DFT results

Calculations on Nb5 Ru6 Sc1 in P2/m, No. 10 with DFT-r2SCAN yield a Sc 3d partial density of states at the Fermi level per eV per Sc atom of 0.17, a Nb 4d partial density of states at the Fermi level per eV per Nb atom of 0.95 and a Ru 4d partial density of states at the Fermi level per eV per Ru atom of 0.63. With DFT-r2SCAN, we obtain for Bi1 Fe1 Mg14 in P-6m2, No. 187 a Fe 3d partial density of states at the Fermi level per eV per Fe atom of 1.25, a Bi 6s partial density of states at the Fermi level per eV per Bi atom of 0.011 and a Bi 6p partial density of states at the Fermi level per eV per Bi atom of 0.41. With DFT-r2SCAN, we obtain for Ba3Rh4Zn2 in C2/m a Ba 5d partial density of states at the Fermi level per eV per Ba atom of 0.15, a Rh 4d partial density of states at the Fermi level per eV per Rh atom of 0.49 and a Zn 3d partial density of states at the Fermi level per eV per Zn atom of 0.006. Calculations on Al2 Fe1 Ti6 in P-62m, No. 189 with DFT-r2SCAN yield a Ti 3d partial density of states at the Fermi level per eV per Ti atom of 1.10, a Fe 3d partial density of states at the Fermi level per eV per Fe atom of 0.58 and an Al 3p partial density of states at the Fermi level per eV per Al atom of 0.25. Calculations on Ba1 Cu2 In5 in Immm, No. 71 with DFT-r2SCAN yield a Ba 5d partial density of states at the Fermi level per eV per Ba atom of 0.39, a Cu 3d partial density of states at the Fermi level per eV per Cu atom of 0.090, an In 5s partial density of states at the Fermi level per eV per In atom of 0.085 and an In 5p partial density of states at the Fermi level per eV per In atom of 0.28. With DFT-r2SCAN, we obtain for Nb4BBi2 in I4/m a Nb 4d partial density of states at the Fermi level per eV per Nb atom of 0.41, a B 2p partial density of states at the Fermi level per eV per B atom of 0.044, a Bi 6s partial density of states at the Fermi level per eV per Bi atom of 0.021 and a Bi 6p partial density of states at the Fermi level per eV per Bi atom of 0.16. With DFT-r2SCAN, we obtain for Ca2MgAl in P4/mmm a Ca 3d partial density of states at the Fermi level per eV per Ca atom of 0.53 and an Al 3p partial density of states at the Fermi level per eV per Al atom of 0.56. With DFT-r2SCAN, we obtain for Ca2NiZn3Ga4 in P-4m2 a Ca 3d partial density of states at the Fermi level per eV per Ca atom of 0.40, a Ni 3d partial density of states at the Fermi level per eV per Ni atom of 0.73, a Zn 3d partial density of states at the Fermi level per eV per Zn atom of 0.015, a Ga 4s partial density of states at the Fermi level per eV per Ga atom of 0.057 and a Ga 4p partial density of states at the Fermi level per eV per Ga atom of 0.45. Calculations on MoPd6Ag in P4/mmm with DFT-r2SCAN yield a Mo 4d partial density of states at the Fermi level per eV per Mo atom of 1.33, a Pd 4d partial density of states at the Fermi level per eV per Pd atom of 0.41 and an Ag 4d partial density of states at the Fermi level per eV per Ag atom of 0.14. With DFT-r2SCAN, we obtain for Au8 Sn1 Zn2 in C2/m, No. 12 an Au 5d partial density of states at the Fermi level per eV per Au atom of 0.082, a Zn 3d partial density of states at the Fermi level per eV per Zn atom of 0.005, a Sn 5s partial density of states at the Fermi level per eV per Sn atom of 0.073 and a Sn 5p partial density of states at the Fermi level per eV per Sn atom of 0.65. With r2SCAN+rVV10, we obtain for Ge2 P6 Sr5 in Pbam, No. 55 a Sr 4d partial density of states at the Fermi level per eV per Sr atom of 0.006, a Ge 4s partial density of states at the Fermi level per eV per Ge atom of 0.001, a Ge 4p partial density of states at the Fermi level per eV per Ge atom of 0.001 and a P 3p partial density of states at the Fermi level per eV per P atom of 0.041. With DFT-r2SCAN, we obtain for SrMgRhGe2 in I-4m2 a Sr 4d partial density of states at the Fermi level per eV per Sr atom of 0.54, a Rh 4d partial density of states at the Fermi level per eV per Rh atom of 1.17, a Ge 4s partial density of states at the Fermi level per eV per Ge atom of 0.048 and a Ge 4p partial density of states at the Fermi level per eV per Ge atom of 0.61. With DFT-r2SCAN, we obtain for HfIr6Al5 in Immm a Hf 5d partial density of states at the Fermi level per eV per Hf atom of 0.21, an Ir 5d partial density of states at the Fermi level per eV per Ir atom of 0.29 and an Al 3p partial density of states at the Fermi level per eV per Al atom of 0.095. Calculations on NaLi2Ru6O12 in P-6 with DFT-r2SCAN yield a Ru 4d partial density of states at the Fermi level per eV per Ru atom of 0.78 and an O 2p partial density of states at the Fermi level per eV per O atom of 0.15. Calculations on Ag1 In3 La3 in C2/m, No. 12 with DFT-r2SCAN yield a La 5d partial density of states at the Fermi level per eV per La atom of 0.73, a La 4f partial density of states at the Fermi level per eV per La atom of 0.072, an Ag 4d partial density of states at the Fermi level per eV per Ag atom of 0.056, an In 5s partial density of states at the Fermi level per eV per In atom of 0.015 and an In 5p partial density of states at the Fermi level per eV per In atom of 0.51. Calculations on Al1 Rh1 Zr4 in I422, No. 97 with DFT-r2SCAN yield a Zr 4d partial density of states at the Fermi level per eV per Zr atom of 0.90, a Rh 4d partial density of states at the Fermi level per eV per Rh atom of 0.32 and an Al 3p partial density of states at the Fermi level per eV per Al atom of 0.29. With DFT-r2SCAN, we obtain for Sc2Au2In in P4/mbm a Sc 3d partial density of states at the Fermi level per eV per Sc atom of 0.68, an Au 5d partial density of states at the Fermi level per eV per Au atom of 0.055, an In 5s partial density of states at the Fermi level per eV per In atom of 0.027 and an In 5p partial density of states at the Fermi level per eV per In atom of 0.27. With DFT-r2SCAN, we obtain for C1 Sb2 Ti4 in Pbam, No. 55 a Ti 3d partial density of states at the Fermi level per eV per Ti atom of 1.05, a C 2p partial density of states at the Fermi level per eV per C atom of 0.032, a Sb 5s partial density of states at the Fermi level per eV per Sb atom of 0.013 and a Sb 5p partial density of states at the Fermi level per eV per Sb atom of 0.11. With DFT-r2SCAN, we obtain for Al1 Ca1 Ga2 in Cmcm, No. 63 a Ca 3d partial density of states at the Fermi level per eV per Ca atom of 0.37, a Ga 4s partial density of states at the Fermi level per eV per Ga atom of 0.070, a Ga 4p partial density of states at the Fermi level per eV per Ga atom of 0.30 and an Al 3p partial density of states at the Fermi level per eV per Al atom of 0.14. With DFT-r2SCAN, we obtain for Al1 Co4 Ge3 Y2 in P-4m2, No. 115 an Y 4d partial density of states at the Fermi level per eV per Y atom of 0.65, a Co 3d partial density of states at the Fermi level per eV per Co atom of 0.96, an Al 3p partial density of states at the Fermi level per eV per Al atom of 0.45, a Ge 4s partial density of states at the Fermi level per eV per Ge atom of 0.027 and a Ge 4p partial density of states at the Fermi level per eV per Ge atom of 0.33. Calculations on LaCu2Al in P63/mmc with DFT-r2SCAN yield a La 5d partial density of states at the Fermi level per eV per La atom of 1.38, a La 4f partial density of states at the Fermi level per eV per La atom of 0.10, a Cu 3d partial density of states at the Fermi level per eV per Cu atom of 0.12 and an Al 3p partial density of states at the Fermi level per eV per Al atom of 0.71. Calculations on Ge2 Sc3 in P4/mbm, No. 127 with DFT-r2SCAN yield a Sc 3d partial density of states at the Fermi level per eV per Sc atom of 1.12, a Ge 4s partial density of states at the Fermi level per eV per Ge atom of 0.032 and a Ge 4p partial density of states at the Fermi level per eV per Ge atom of 0.33. With DFT-r2SCAN, we obtain for C3 Ga4 N1 Ti8 in P-3m1, No. 164 a Ti 3d partial density of states at the Fermi level per eV per Ti atom of 0.60, a Ga 4s partial density of states at the Fermi level per eV per Ga atom of 0.020, a Ga 4p partial density of states at the Fermi level per eV per Ga atom of 0.12, a C 2p partial density of states at the Fermi level per eV per C atom of 0.023 and a N 2p partial density of states at the Fermi level per eV per N atom of 0.016. With DFT-r2SCAN, we obtain for Cu2 Ge2 Sr1 in P4/nmm, No. 129 a Sr 4d partial density of states at the Fermi level per eV per Sr atom of 0.35, a Cu 3d partial density of states at the Fermi level per eV per Cu atom of 0.15, a Ge 4s partial density of states at the Fermi level per eV per Ge atom of 0.060 and a Ge 4p partial density of states at the Fermi level per eV per Ge atom of 0.51.